Simulation summary

HSE06 + spin-orbit coupling run on 2H-CuScO₂ [P6₃/mmc], holes finished: thermopower S with 1e+18 carriers/cm³ at 300 K = 791 uV/K, thermopower S with 1e+19 carriers/cm³ at 300 K = 593 uV/K, thermopower S with 1e+20 carriers/cm³ at 300 K = 394 uV/K, thermopower S with 1e+21 carriers/cm³ at 300 K = 199 uV/K
HSE06 + spin-orbit coupling run on alpha-BeCl₂, electrons finished: thermopower S with 1e+18 carriers/cm³ at 300 K = -433 uV/K, thermopower S with 1e+19 carriers/cm³ at 300 K = -241 uV/K, thermopower S with 1e+20 carriers/cm³ at 300 K = -90 uV/K, thermopower S with 1e+21 carriers/cm³ at 300 K = -37 uV/K
HSE06 + spin-orbit coupling run on CsCl-type TlI [Pm-3m], holes finished: thermopower S with 1e+18 carriers/cm³ at 300 K = 510 uV/K, thermopower S with 1e+19 carriers/cm³ at 300 K = 323 uV/K, thermopower S with 1e+20 carriers/cm³ at 300 K = 206 uV/K, thermopower S with 1e+21 carriers/cm³ at 300 K = 135 uV/K
r2SCAN + spin-orbit coupling run on Na₂ZnS₂ (sodium zinc sulfide) [Ibam], electrons finished: thermopower S with 1e+18 carriers/cm³ at 300 K = -328 uV/K, thermopower S with 1e+19 carriers/cm³ at 300 K = -147 uV/K, thermopower S with 1e+20 carriers/cm³ at 300 K = -40 uV/K
r2SCAN + spin-orbit coupling run on ordered Ba₀.₈Sr₀.₂F₂ [I4/m], holes (remark: The holes are so heavy that they may hop rather than move in bands, which the calculation assumes) finished: thermopower S with 1e+18 carriers/cm³ at 300 K = 838 uV/K, thermopower S with 1e+19 carriers/cm³ at 300 K = 639 uV/K, thermopower S with 1e+20 carriers/cm³ at 300 K = 441 uV/K, thermopower S with 1e+21 carriers/cm³ at 300 K = 242 uV/K
r2SCAN + spin-orbit coupling run on Rb2SnAs2 [Ibam], holes (remark: The undoped crystal's own electrons and holes change the coefficient by 10 μV/K or more up to 10¹⁸ per cm³ at 900 K, and the second set's often at heavier doping and lower temperature too. Those values hang on the gap, and on giving electrons and holes the same relaxation time. r2SCAN usually makes a gap too narrow) finished: thermopower S with 1e+18 carriers/cm³ at 300 K = 544 uV/K, thermopower S with 1e+19 carriers/cm³ at 300 K = 348 uV/K, thermopower S with 1e+20 carriers/cm³ at 300 K = 168 uV/K, thermopower S with 1e+21 carriers/cm³ at 300 K = 59 uV/K
HSE06 + spin-orbit coupling run on BaTi(AsO₄)₂ [C2/m], holes finished: thermopower S with 1e+18 carriers/cm³ at 300 K = 709 uV/K, thermopower S with 1e+19 carriers/cm³ at 300 K = 510 uV/K, thermopower S with 1e+20 carriers/cm³ at 300 K = 313 uV/K, thermopower S with 1e+21 carriers/cm³ at 300 K = 123 uV/K
r2SCAN + spin-orbit coupling run on Cu2GaAlS4 [I-42m], electrons finished: thermopower S with 1e+18 carriers/cm³ at 300 K = -315 uV/K, thermopower S with 1e+19 carriers/cm³ at 300 K = -138 uV/K, thermopower S with 1e+20 carriers/cm³ at 300 K = -47 uV/K
r2SCAN + spin-orbit coupling run on SrCu2O4 [I41/a], holes (remark: The undoped crystal's own electrons and holes change the coefficient by 10 μV/K or more up to 10¹⁸ per cm³ at 600 K and up to 10¹⁹ at 900 K, and the second set's often at heavier doping and lower temperature too. Those values, of which some even have their sign reversed, hang on the gap, and on giving electrons and holes the same relaxation time. r2SCAN usually makes a gap too narrow. HSE06 gives these bands a gap of 2.30 eV; The holes are so heavy that they may hop rather than move in bands, which the calculation assumes) finished: thermopower S with 1e+18 carriers/cm³ at 300 K = 834 uV/K, thermopower S with 1e+19 carriers/cm³ at 300 K = 635 uV/K, thermopower S with 1e+20 carriers/cm³ at 300 K = 437 uV/K, thermopower S with 1e+21 carriers/cm³ at 300 K = 236 uV/K
HSE06 + spin-orbit coupling run on Bi₂TeO₆ [Cmce], electrons finished: thermopower S with 1e+18 carriers/cm³ at 300 K = -386 uV/K, thermopower S with 1e+19 carriers/cm³ at 300 K = -197 uV/K, thermopower S with 1e+20 carriers/cm³ at 300 K = -61 uV/K
r2SCAN + spin-orbit coupling run on Li₄TiO₄ (lithium titanium oxide) [Cmcm], electrons (remark: The electrons are so heavy that they may hop rather than move in bands, which the calculation assumes) finished: thermopower S with 1e+18 carriers/cm³ at 300 K = -759 uV/K, thermopower S with 1e+19 carriers/cm³ at 300 K = -561 uV/K, thermopower S with 1e+20 carriers/cm³ at 300 K = -363 uV/K, thermopower S with 1e+21 carriers/cm³ at 300 K = -167 uV/K
r2SCAN + spin-orbit coupling run on pyrite-type RuS2 [Pa-3], electrons (remark: The undoped crystal's own electrons and holes change the coefficient by 10 μV/K or more up to 10¹⁸ per cm³ at 900 K, and the second set's often at heavier doping and lower temperature too. Those values hang on the gap, and on giving electrons and holes the same relaxation time. r2SCAN usually makes a gap too narrow. HSE06 gives these bands a gap of 1.72 eV) finished: thermopower S with 1e+18 carriers/cm³ at 300 K = -367 uV/K, thermopower S with 1e+19 carriers/cm³ at 300 K = -180 uV/K, thermopower S with 1e+20 carriers/cm³ at 300 K = -53 uV/K
HSE06 + spin-orbit coupling run on Pb₂TiO₄ (lead titanium oxide) [Pnma], holes finished: thermopower S with 1e+18 carriers/cm³ at 300 K = 614 uV/K, thermopower S with 1e+19 carriers/cm³ at 300 K = 416 uV/K, thermopower S with 1e+20 carriers/cm³ at 300 K = 223 uV/K, thermopower S with 1e+21 carriers/cm³ at 300 K = 67 uV/K
r2SCAN + spin-orbit coupling run on Ba₃SiS₅ [I4/mcm], electrons finished: thermopower S with 1e+18 carriers/cm³ at 300 K = -530 uV/K, thermopower S with 1e+19 carriers/cm³ at 300 K = -334 uV/K, thermopower S with 1e+20 carriers/cm³ at 300 K = -154 uV/K, thermopower S with 1e+21 carriers/cm³ at 300 K = -63 uV/K
r2SCAN + spin-orbit coupling run on LiH₂C₅O₄ [P-1], holes (remark: The holes are so heavy that they may hop rather than move in bands, which the calculation assumes) finished: thermopower S with 1e+18 carriers/cm³ at 300 K = 713 uV/K, thermopower S with 1e+19 carriers/cm³ at 300 K = 514 uV/K, thermopower S with 1e+20 carriers/cm³ at 300 K = 318 uV/K, thermopower S with 1e+21 carriers/cm³ at 300 K = 130 uV/K
r2SCAN + spin-orbit coupling run on CsAg(NO₃)₂ [C2/m], holes (remark: The holes are so heavy that they may hop rather than move in bands, which the calculation assumes) finished: thermopower S with 1e+18 carriers/cm³ at 300 K = 796 uV/K, thermopower S with 1e+19 carriers/cm³ at 300 K = 598 uV/K, thermopower S with 1e+20 carriers/cm³ at 300 K = 399 uV/K, thermopower S with 1e+21 carriers/cm³ at 300 K = 196 uV/K
HSE06 + spin-orbit coupling run on SbO(AsO₄) [C2/c], holes finished: thermopower S with 1e+18 carriers/cm³ at 300 K = 731 uV/K, thermopower S with 1e+19 carriers/cm³ at 300 K = 533 uV/K, thermopower S with 1e+20 carriers/cm³ at 300 K = 338 uV/K, thermopower S with 1e+21 carriers/cm³ at 300 K = 154 uV/K
HSE06 + spin-orbit coupling run on PbNb₃S₆ (lead niobium sulfide) [P6₃/mcm], holes finished: thermopower S with 1e+18 carriers/cm³ at 300 K = 12 uV/K, thermopower S with 1e+19 carriers/cm³ at 300 K = 12 uV/K, thermopower S with 1e+20 carriers/cm³ at 300 K = 11 uV/K, thermopower S with 1e+21 carriers/cm³ at 300 K = 9 uV/K
HSE06 + spin-orbit coupling run on InO(OH) [Pmn2₁], holes finished: thermopower S with 1e+18 carriers/cm³ at 300 K = 687 uV/K, thermopower S with 1e+19 carriers/cm³ at 300 K = 489 uV/K, thermopower S with 1e+20 carriers/cm³ at 300 K = 299 uV/K, thermopower S with 1e+21 carriers/cm³ at 300 K = 155 uV/K
HSE06 + spin-orbit coupling run on MgSb₂O₆ [P4₂/mnm], holes finished: thermopower S with 1e+18 carriers/cm³ at 300 K = 545 uV/K, thermopower S with 1e+19 carriers/cm³ at 300 K = 348 uV/K, thermopower S with 1e+20 carriers/cm³ at 300 K = 164 uV/K, thermopower S with 1e+21 carriers/cm³ at 300 K = 45 uV/K
HSE06 + spin-orbit coupling run on La₂Te₂S [Cmc2₁], holes finished: thermopower S with 1e+18 carriers/cm³ at 300 K = 538 uV/K, thermopower S with 1e+19 carriers/cm³ at 300 K = 343 uV/K, thermopower S with 1e+20 carriers/cm³ at 300 K = 171 uV/K, thermopower S with 1e+21 carriers/cm³ at 300 K = 52 uV/K
HSE06 + spin-orbit coupling run on argyrodite Li₆O(PO₄)Cl, holes (remark: The holes are so heavy that they may hop rather than move in bands, which the calculation assumes) finished: thermopower S with 1e+18 carriers/cm³ at 300 K = 844 uV/K, thermopower S with 1e+19 carriers/cm³ at 300 K = 646 uV/K, thermopower S with 1e+20 carriers/cm³ at 300 K = 448 uV/K, thermopower S with 1e+21 carriers/cm³ at 300 K = 252 uV/K
HSE06 + spin-orbit coupling run on Rb₃AlO₃ (rubidium aluminum oxide) [C2/m], electrons finished: thermopower S with 1e+18 carriers/cm³ at 300 K = -374 uV/K, thermopower S with 1e+19 carriers/cm³ at 300 K = -186 uV/K, thermopower S with 1e+20 carriers/cm³ at 300 K = -55 uV/K
r2SCAN + spin-orbit coupling run on Cu₂CdGeTeS₃ [Cm], electrons (remark: The undoped crystal's own electrons and holes change the coefficient by 10 μV/K or more up to 10¹⁸ per cm³ at 600 K and up to 10¹⁹ at 900 K, and the second set's often at heavier doping and lower temperature too. Those values hang on the gap, and on giving electrons and holes the same relaxation time. r2SCAN usually makes a gap too narrow. HSE06 gives these bands a gap of 1.17 eV) finished: thermopower S with 1e+18 carriers/cm³ at 300 K = -229 uV/K, thermopower S with 1e+19 carriers/cm³ at 300 K = -84 uV/K, thermopower S with 1e+20 carriers/cm³ at 300 K = -48 uV/K
HSE06 + spin-orbit coupling run on CuAlCOCl₄ [P-1], holes (remark: The holes are so heavy that they may hop rather than move in bands, which the calculation assumes) finished: thermopower S with 1e+18 carriers/cm³ at 300 K = 761 uV/K, thermopower S with 1e+19 carriers/cm³ at 300 K = 563 uV/K, thermopower S with 1e+20 carriers/cm³ at 300 K = 364 uV/K, thermopower S with 1e+21 carriers/cm³ at 300 K = 161 uV/K
r2SCAN + spin-orbit coupling run on Bi₂MgS₄ (bismuth magnesium sulfide) [C2/m], holes finished: thermopower S with 1e+18 carriers/cm³ at 300 K = 584 uV/K, thermopower S with 1e+19 carriers/cm³ at 300 K = 387 uV/K, thermopower S with 1e+20 carriers/cm³ at 300 K = 198 uV/K, thermopower S with 1e+21 carriers/cm³ at 300 K = 50 uV/K
HSE06 + spin-orbit coupling run on BaSb₃ (barium antimonide) [C2/m], electrons finished: thermopower S with 1e+18 carriers/cm³ at 300 K = 6 uV/K, thermopower S with 1e+19 carriers/cm³ at 300 K = 6 uV/K, thermopower S with 1e+20 carriers/cm³ at 300 K = 3 uV/K, thermopower S with 1e+21 carriers/cm³ at 300 K = -33 uV/K
r2SCAN + spin-orbit coupling run on Y₂AlF₉ (yttrium aluminum fluoride) [P-3m1], electrons finished: thermopower S with 1e+18 carriers/cm³ at 300 K = -437 uV/K, thermopower S with 1e+19 carriers/cm³ at 300 K = -244 uV/K, thermopower S with 1e+20 carriers/cm³ at 300 K = -87 uV/K
r2SCAN + spin-orbit coupling run on TlAlSiO₄ [Pnma], electrons finished: thermopower S with 1e+18 carriers/cm³ at 300 K = -420 uV/K, thermopower S with 1e+19 carriers/cm³ at 300 K = -228 uV/K, thermopower S with 1e+20 carriers/cm³ at 300 K = -77 uV/K
r2SCAN + spin-orbit coupling run on LaCuW₂O₈ (lanthanum copper tungsten oxide) [P-1], holes (remark: The undoped crystal's own electrons and holes change the coefficient by 10 μV/K or more up to 10¹⁸ per cm³ at 900 K, and the second set's often at heavier doping and lower temperature too. Those values hang on the gap, and on giving electrons and holes the same relaxation time. r2SCAN usually makes a gap too narrow. HSE06 gives these bands a gap of 2.64 eV) finished: thermopower S with 1e+18 carriers/cm³ at 300 K = 695 uV/K, thermopower S with 1e+19 carriers/cm³ at 300 K = 497 uV/K, thermopower S with 1e+20 carriers/cm³ at 300 K = 299 uV/K, thermopower S with 1e+21 carriers/cm³ at 300 K = 107 uV/K
r2SCAN + spin-orbit coupling run on DyMoB₄ (dysprosium molybdenum boride) [Pbam], electrons (remark: The undoped crystal's own electrons and holes change the coefficient by 10 μV/K or more up to 10¹⁸ per cm³ at 300 K, up to 10²⁰ at 600 K and up to 10²⁰ at 900 K, and the second set's often at heavier doping and lower temperature too. Those values hang on the gap, and on giving electrons and holes the same relaxation time. r2SCAN usually makes a gap too narrow. In the DFT code and without spin-orbit coupling, HSE06 gives these bands a gap of 0.49 eV) finished: thermopower S with 1e+18 carriers/cm³ at 300 K = -541 uV/K, thermopower S with 1e+19 carriers/cm³ at 300 K = -385 uV/K, thermopower S with 1e+20 carriers/cm³ at 300 K = -205 uV/K, thermopower S with 1e+21 carriers/cm³ at 300 K = -77 uV/K
r2SCAN + spin-orbit coupling run on BaGa2(P2O7)2 [P-1], holes (remark: The holes are so heavy that they may hop rather than move in bands, which the calculation assumes) finished: thermopower S with 1e+18 carriers/cm³ at 300 K = 712 uV/K, thermopower S with 1e+19 carriers/cm³ at 300 K = 514 uV/K, thermopower S with 1e+20 carriers/cm³ at 300 K = 317 uV/K, thermopower S with 1e+21 carriers/cm³ at 300 K = 126 uV/K